{"formula": "Au1 F6 Mg1", "sg": "R3̄, No. 148", "xc": "HSE06", "electronic permittivity": 2.80, "refractive index": 1.67, "birefringence": 0.025, "reflectance below the gap": 0.064, "electronic polarisability [Å³ per formula unit]": 9.10}
{"formula": "Cl6 Cs1 Mg1 Rh1", "sg": "P312, No. 149", "xc": "PET-OMAD-S (machine-learned potential)", "elastic constant C44 [GPa]": 7.49, "Poisson's ratio (Hill average)": 0.301, "longitudinal speed of sound in a polycrystal [km/s]": 3.296, "transverse speed of sound in a polycrystal [km/s]": 1.758, "elastic Debye temperature [K]": 190.2}
{"formula": "FrCo3O6", "sg": "C2/m", "xc": "r2SCAN + spin-orbit coupling", "magnetic anisotropy constant [MJ/m³]": 0.23, "magnetic anisotropy energy [meV per magnetic atom]": 0.11}
{"formula": "Y on ZnTe(001)", "xc": "r2SCAN", "interface energy [J/m²]": -2.03}